Calculated properties

PBE predicts that the (100) face of NbAs₂ (C2/m) (slab thickness = 4.1 Å) has a surface energy σ of 1.01 J/m2.
r²SCAN+rVV10 gives the (001) face of TiHg (P4/nmm) a surface energy σ of 1.06 J/m2.
r2SCAN predicts that the (010) face of TiSiO₄ (Cmmm) (slab thickness = 9.4 Å) has a surface energy σ of 1.42 J/m2.
r2SCAN gives the (011) face of Ca₃Mg₄Ge₄ (Immm) a surface energy σ of 0.85 J/m2.
PET-OMAD-S (machine-learned potential) gives the (100) surface of TiPdSi2 (Pmn21) (7.8 Å film) a surface energy σ of 1.41 J/m2.
SevenNet-l3i5 (machine-learned potential) predicts that the (110) face of RuCuAl₂ (P4/mmm) (slab thickness = 6.4 Å) has a surface energy σ of 1.67 J/m2.
r2SCAN predicts that the (120) face of HfSb₂ (Pnnm) has a surface energy σ of 0.92 J/m2.
r²SCAN+rVV10 predicts that the (001) face of CsPt₄P₃ (P4/mmm) has a surface energy σ of 0.66 J/m2.
PBE gives the (102) face of L10 PtZn (P4/mmm) a surface energy σ of 1.45 J/m2.
MS2 gives the (100) surface of LaRhGe3 (I4mm) (4.4 Å film) (remark: doubtful: it includes the strain energy of another functional's geometry) a surface energy σ of 1.22 J/m2.
In the lab, SiO2 (phase not stated) shows a mean surface energy of 0.287 J/m². r²SCAN+D3(BJ) gives the (100) face of SiO₂ (P2₁) (slab thickness = 4.3 Å) (remark: doubtful: it includes the strain energy of another functional's geometry) a surface energy σ of 0.73 J/m2.
r²SCAN+rVV10 gives the (103) face of LuPd₂Ge₂ (I4/mmm) a surface energy σ of 1.21 J/m2.
PBEsol predicts that the (112̄0) face of MgHg₂S₂Se (P3m1) (slab thickness = 8.4 Å) has a surface energy σ of 0.30 J/m2.
PBE gives the (112̄0) face of wurtzite AlN (P6₃mc) (slab thickness = 6.3 Å) a surface energy σ of 2.18 J/m2.
PET-OMat-S (machine-learned potential) predicts that the (112̄0) face of RhCo (P6̄m2) (slab thickness = 4.0 Å) has a surface energy σ of 2.35 J/m2.
r2SCAN gives the (001) surface of AcNiGe (P4/nmm) (no spin) a surface energy σ of 0.37 J/m2.
r2SCAN predicts that the (110) face of W₄CoOs (I422) (ISPIN = 1) has a surface energy σ of 3.25 J/m2.
r²SCAN+rVV10 gives the (0001) face of KPtSb (P6₃/mmc) a surface energy σ of 0.49 J/m2.
r2SCAN gives the (010) face of Pb₆SeS₅ (C2/m) (slab thickness = 6.4 Å) (remark: doubtful: it includes the strain energy of another functional's geometry) a surface energy σ of 0.68 J/m2.
revPBE gives the (100) face of SrFe₂O₃ (Cmmm) (slab thickness = 3.8 Å) (remark: doubtful: it includes the strain energy of another functional's geometry) a surface energy σ of 0.52 J/m2.
In experiments on MgAl2O4 (spinel, Fd-3m), the mean surface energy is 1.8 J/m² (surface enthalpy, average over faces, derived indirectly, oxide melt solution calorimetry). r2SCAN gives the (110) face of MgAl₂O₄ spinel a surface energy σ of 2.62 J/m2.
PBEsol predicts that the (001) surface of SrCaSi (Pnma) (13.5 Å film) has a surface energy σ of 0.71 J/m2.
Experiment gives ZrO2 (monoclinic, P21/c) a mean surface energy of 1.9 J/m² (surface enthalpy, derived from calorimetric data). r²SCAN+rVV10 predicts that the (111) face of cubic ZrO₂ (Fm3̄m) has a surface energy σ of 1.28 J/m2.
PET-OMat-S (machine-learned potential) gives the (100) face of FeCoNi (Imm2) (slab thickness = 3.7 Å) a surface energy σ of 2.37 J/m2.
PW91 gives the (10-10) surface of PdNi (R-3m) (4.6 Å film) (remark: doubtful: it includes the strain energy of another functional's geometry) a surface energy σ of 1.80 J/m2.
PET-MAD-S 1.6 (machine-learned potential) predicts that the (100) surface of CuZnAl4 (I422) (9.3 Å film) has a surface energy σ of 1.19 J/m2.
r2SCAN gives the (112̄2) face of HfTi₂ (P6/mmm) a surface energy σ of 2.06 J/m2.
PET-MAD-S 1.6 (machine-learned potential) gives the (100) face of HfZrSiGe (Pmn2₁) (slab thickness = 3.8 Å) a surface energy σ of 1.75 J/m2.
PBE predicts that the (001) surface of MoPt2-type VPt2 (Immm) (8.4 Å film) has a surface energy σ of 2.18 J/m2.
As measured, MgO (Fm-3m) has a mean surface energy of 1 J/m² (298 K, in vacuum or inert gas). MACE-MPA-0 (machine-learned potential) predicts that the (110) face of rock salt MgO (slab thickness = 8.8 Å) has a surface energy σ of 2.01 J/m2.
In experiments on TiO2 (rutile, P42/mnm), the mean surface energy is 2.2 J/m² (anhydrous surface). PBE predicts that the (101̄1) face of TiO₂ (P6₂22) (slab thickness = 3.9 Å) (remark: doubtful: it includes the strain energy of another functional's geometry) has a surface energy σ of 0.51 J/m2.
PBEsol gives the (112̄0) face of AgTaO₃ (R3̄c) (slab thickness = 8.2 Å) a surface energy σ of 1.13 J/m2.